Within an independent-particle absorption spectrum (r2SCAN+rVV10, shifted to HSE06's gap), C2Co3O10Se2 (C2/m, #12) (gap: HSE06, wavelength: 193, thickness: 500) is found to have a calculated blueshift of the optical absorption onset from the electronic band gap of 0.07 eV, a n at 193 nm of 2.09 and a Δn at 193 nm of 0.404.
Mg3FeO4 (C2/m) (gap: HSE06, wavelength: 589, thickness: 500) was studied in an independent-particle absorption spectrum (r2SCAN+U, shifted to HSE06's gap), where its calculated blueshift of the optical absorption onset from the electronic band gap equals 1.53 eV, its n at 589 nm equals 1.85 and its Δn at 589 nm equals 0.017.
freieslebenite (AgPbS3Sb) (gap: HSE06, wavelength: 589, thickness: 500) was studied in an independent-particle absorption spectrum (r2SCAN+rVV10, shifted to HSE06's gap), where its calculated blueshift of the optical absorption onset from the electronic band gap equals 0.30 eV, its n at 589 nm equals 3.75 and its Δn at 589 nm equals 0.294.